First-principles data

When a KMgH$_{3}$(110) (Pm-3m)/LaInO$_{3}$(100) (Pnma) junction is calculated with r²SCAN+rVV10 with HSE06 band edges, the valence band step from LaInO$_{3}$ to KMgH$_{3}$ is 0.787 eV and the conduction band step from LaInO$_{3}$ to KMgH$_{3}$ is 0.0537 eV.

When Am$_{2}$CrGa$_{6}$ (space group Fm-3m) is calculated with r2SCAN, the Ga 4s PDOS per atom integrated over occupied states is 1.0, the mean energy of the filled gallium 4s states measured from the Fermi level is -6.01 eV, the Ga 4p PDOS per atom integrated over occupied states is 2.0 and the mean energy of the filled gallium 4p states measured from the Fermi level is -2.76 eV.

We ran r2SCAN on BaPt$_{4}$Zn$_{9}$ (space group I4/mcm) and found that its Im ε$_{inter}$ at ħω = 3 eV is 8.9 and its Im ε$_{inter}$ at ħω = 5 eV is 5.2.

We ran r2SCAN on Ca2Rh4InSn3 (space group P-4m2) and found that its B$_{0}$ is 104 GPa.

When Y$_{2}$In$_{2}$AlSn$_{3}$ (space group Pmmm) is calculated with r2SCAN, the plasma frequency is 6.30 eV, the root mean square (RMS) electron velocity on the Fermi surface is 9.34 ×10⁵ m/s, the electrical resistivity times electron MFP is 12.4 ×10⁻¹⁶ Ω m², the minimum unscreened plasma frequency is 6.25 eV, the maximum plasma frequency is 6.35 eV and the electrical resistivity times electron mean free path (ρ·λ) for transport along the best axis is 12.3 ×10⁻¹⁶ Ω m².

When Bi$_{10}$O$_{12}$(SeO$_{4}$)$_{3}$ (space group C2) is calculated with r²SCAN shifted to the HSE06 gap+SOC, the n(0) is 2.20, the electronic part of the relative permittivity (ε$_{el}$) is 4.84, the real refractive index (589 nm) is 2.29, the long-wavelength Δn is 0.093, the birefringence Δn at 589 nm is 0.113 and the ν$_{d}$ is 19.

We ran r²SCAN+rVV10 with HSE06 band edges on a Ca$_{2}$SnO$_{4}$(010) (Pbam)/NbO$_{2}$(100) (I4$_{1}$/a) junction and found that its valence band step from NbO$_{2}$ to Ca$_{2}$SnO$_{4}$ is -3.58 eV and its conduction band step from NbO$_{2}$ to Ca$_{2}$SnO$_{4}$ is -0.62 eV.

We ran r2SCAN on Sr$_{2}$VNbO$_{6}$ (space group C2/m) (magnetic ordering: ferromagnetic) and found that its density of states within about 0.4 eV of the Fermi energy is 0.267 states/eV per atom.